Compound; Symmetry; System; Theory; Remark; Result; lab value
Pd15Cu4In; P4/mmm, no. 123; -; r²SCAN; -; "energy above hull 14 meV/atom; cohesive energy 4.11 eV/atom; states at Fermi level 0.99 per eV per atom; unenhanced Sommerfeld coefficient 46.8 mJ/(mol K²); density 11.25 g/cm³"; -
ZrCu4Zn; F-43m; -; r²SCAN; -; "energy above hull 0.0 meV/atom; cohesive energy 3.97 eV/atom; states at Fermi level 0.18 per eV per atom; unenhanced Sommerfeld coefficient 2.52 mJ/(mol K²); density 8.39 g/cm³"; -
Ca3Ga9Ge2; Immm; -; r²SCAN; -; "energy above hull 100 meV/atom; cohesive energy 3.17 eV/atom; states at Fermi level 0.33 per eV per atom; unenhanced Sommerfeld coefficient 11.1 mJ/(mol K²); density 5.30 g/cm³"; -
Cu2CdGeTe2Se2; Fmm2, no. 42; -; r2SCAN+rVV10; -; "vibrational entropy (50 K) 55.2 J/(mol K); vibrational entropy (100 K) 134.4 J/(mol K); vibrational entropy (200 K) 249.6 J/(mol K); vibrational entropy (298 K) 324.8 J/(mol K); vibrational entropy (600 K) 461.6 J/(mol K); vibrational entropy (1000 K) 562.4 J/(mol K)"; -
HfIn3N4; Pm-3m, no. 221; -; r²SCAN; -; "mean linear thermal expansion coefficient at 300 K 13.32 10⁻⁶/K; mean Grüneisen parameter at 300 K 2.658; heat capacity at constant pressure at 300 K 179.04 J/(mol K); entropy at 298.15 K 208.40 J/(mol K)"; -
Sr2Pd3Bi4; Fmmm, no. 69; -; r2SCAN+rVV10; -; "energy above hull 82 meV/atom; cohesive energy 3.62 eV/atom; states at Fermi level 0.46 per eV per atom; unenhanced Sommerfeld coefficient 9.72 mJ/(mol K²); density 9.23 g/cm³; formation energy with spin-orbit coupling -0.554 eV/atom"; -
Zn8Se7S; F-43m, no. 216; -; r²SCAN; -; "vibrational entropy (50 K) 70 J/(mol K); vibrational entropy (100 K) 202 J/(mol K); vibrational entropy (200 K) 418 J/(mol K); vibrational entropy (298 K) 563 J/(mol K); vibrational entropy (600 K) 834 J/(mol K); vibrational entropy (1000 K) 1035 J/(mol K)"; -
Ag3RuF7; Cm, no. 8; -; PBEsol+DMFT; -; electronic heat capacity coefficient γ 47.30 mJ/(mol K²); -
TiPd8Ge2; C2/m, no. 12; -; r²SCAN; -; "energy above hull 52 meV/atom; cohesive energy 4.60 eV/atom; states at Fermi level 0.34 per eV per atom; unenhanced Sommerfeld coefficient 8.9 mJ/(mol K²); density 10.48 g/cm³"; -
amorphous GeTeSe (atomic ratio Ge:Te:Se = 15:40:45); -; -; r2SCAN+rVV10; a learned potential made the glass; "vibrational entropy at 300 K 5.47 k_B per atom; zero-point energy 22.8 meV/atom"; -
WVS4; R3m, no. 160; -; PBEsol+DMFT; -; electronic heat capacity coefficient γ 11.148 mJ/(mol K²); -
ScMg2Ga6; P6/mmm, no. 191; -; r²SCAN; -; "energy above hull 63 meV/atom; cohesive energy 2.97 eV/atom; states at Fermi level 0.34 per eV per atom; unenhanced Sommerfeld coefficient 7.11 mJ/(mol K²); density 5.32 g/cm³"; -
AgPb2Cl6; P42/mnm; -; r2SCAN+rVV10; -; "energy above hull 86 meV/atom; cohesive energy 3.00 eV/atom; states at Fermi level 0.61 per eV per atom; unenhanced Sommerfeld coefficient 12.96 mJ/(mol K²); density 4.66 g/cm³; formation energy with spin-orbit coupling -1.015 eV/atom"; -
InSbSeS2; R3m, no. 160; -; r2SCAN+rVV10, harmonic, at constant volume; -; harmonic heat capacity at 298 K by r2SCAN 118.0 J/(mol K); -
Ag2Zn4Al3; C2/m; -; r²SCAN; -; "energy above hull 59 meV/atom; cohesive energy 2.46 eV/atom; states at Fermi level 0.28 per eV per atom; unenhanced Sommerfeld coefficient 5.94 mJ/(mol K²); density 6.55 g/cm³"; -
MgTaPd14; P4/mmm; -; r²SCAN; -; "energy above hull 29 meV/atom; cohesive energy 4.48 eV/atom; states at Fermi level 0.82 per eV per atom; unenhanced Sommerfeld coefficient 30.9 mJ/(mol K²); density 11.68 g/cm³; formation energy with spin-orbit coupling -0.283 eV/atom"; -
Sc3PtN; Pm-3m, no. 221; -; r²SCAN; -; "energy above hull 93 meV/atom; cohesive energy 5.92 eV/atom; states at Fermi level 0.60 per eV per atom; unenhanced Sommerfeld coefficient 7.10 mJ/(mol K²); density 6.96 g/cm³; formation energy with spin-orbit coupling -1.409 eV/atom"; -
Ca2FeO4; I4/mmm, no. 139; -; r2SCAN+U; -; "energy above hull 6 meV/atom; states at Fermi level 0.09 per eV per atom; unenhanced Sommerfeld coefficient 1.40 mJ/(mol K²); density 4.00 g/cm³"; -
Ba2IrAgC; P4/mmm; -; r²SCAN; -; "energy above hull 34 meV/atom; cohesive energy 4.56 eV/atom; states at Fermi level 0.49 per eV per atom; unenhanced Sommerfeld coefficient 5.75 mJ/(mol K²); density 7.31 g/cm³; formation energy with spin-orbit coupling -0.223 eV/atom"; -
Nb3Ru4Cu; I4/mmm, no. 139; -; r²SCAN; -; "energy above hull 0.0 meV/atom; cohesive energy 6.32 eV/atom; states at Fermi level 0.26 per eV per atom; unenhanced Sommerfeld coefficient 4.88 mJ/(mol K²); density 10.32 g/cm³"; -
Zr2TiNiPd3As4; Pm, no. 6; -; r²SCAN; -; "energy above hull 35 meV/atom; cohesive energy 4.89 eV/atom; states at Fermi level 0.19 per eV per atom; unenhanced Sommerfeld coefficient 4.8 mJ/(mol K²); density 7.95 g/cm³"; -
amorphous La90Al10 oxide; -; -; r2SCAN+rVV10; a learned potential made the glass; "vibrational entropy at 300 K 3.14 k_B per atom; zero-point energy 50.9 meV/atom"; -
Ca8Rh2Au; Cm; -; r²SCAN; -; "energy above hull 62 meV/atom; cohesive energy 3.15 eV/atom; states at Fermi level 0.51 per eV per atom; unenhanced Sommerfeld coefficient 13.3 mJ/(mol K²); density 3.63 g/cm³; formation energy with spin-orbit coupling -0.339 eV/atom"; -
NiAu6Zn12; R-3m, no. 166; -; r²SCAN; -; "energy above hull 73 meV/atom; cohesive energy 2.39 eV/atom; states at Fermi level 0.27 per eV per atom; unenhanced Sommerfeld coefficient 12.2 mJ/(mol K²); density 11.24 g/cm³; formation energy with spin-orbit coupling -0.144 eV/atom"; -
AlB2-type CrB2; -; (0001) in-plane biaxial strain of +3%, no out-of-plane cell relaxation; PBEsol+DMFT; -; electronic heat capacity coefficient γ 15.552 mJ/(mol K²); unstrained CrB2 (P6/mmm): Sommerfeld coefficient = 13.59 mJ/(mol K²)
Mg2Ni2Sn; Immm, no. 71; -; r²SCAN; -; "energy above hull 53 meV/atom; cohesive energy 3.38 eV/atom; states at Fermi level 0.42 per eV per atom; unenhanced Sommerfeld coefficient 5.00 mJ/(mol K²); density 5.72 g/cm³; formation energy with spin-orbit coupling -0.184 eV/atom"; -
Hf3VC2Si2; P3m1, no. 156; -; PBEsol+DMFT; -; electronic heat capacity coefficient γ 17.320 mJ/(mol K²); -
amorphous Si60La26Al14 oxide; -; -; r2SCAN+rVV10; a learned potential made the glass; "vibrational entropy at 300 K 2.04 k_B per atom; zero-point energy 90.2 meV/atom"; -
Ti(SeO3)2; P21/c, no. 14; -; r²SCAN; -; "vibrational entropy (50 K) 19.8 J/(mol K); vibrational entropy (100 K) 56.7 J/(mol K); vibrational entropy (200 K) 129.6 J/(mol K); vibrational entropy (298 K) 189.9 J/(mol K); vibrational entropy (600 K) 322.2 J/(mol K); vibrational entropy (1000 K) 431.1 J/(mol K)"; -
beta-TaON; -; -; r2SCAN, quasi-harmonic to first order, at constant pressure, with the electrons' part, if any; -; heat capacity at constant pressure at 300 K by r2SCAN 53.4 J/(mol K); -
Sc3PtIn3Ge2; P-62m, no. 189; -; r²SCAN; -; "energy above hull 64 meV/atom; cohesive energy 4.33 eV/atom; states at Fermi level 0.59 per eV per atom; unenhanced Sommerfeld coefficient 12.51 mJ/(mol K²); density 7.54 g/cm³; formation energy with spin-orbit coupling -0.694 eV/atom"; -
Ir3Si; I4/mcm, no. 140; -; PET-OMAD-S (machine-learned potential); -; "lowest optical phonon at the zone centre (negative if imaginary) 56.81 cm⁻¹; mean linear thermal expansion coefficient at 300 K 7.150 10⁻⁶/K; mean Grüneisen parameter at 300 K 2.326; heat capacity at constant pressure at 300 K 93.48 J/(mol K); entropy at 298.15 K 125.76 J/(mol K)"; -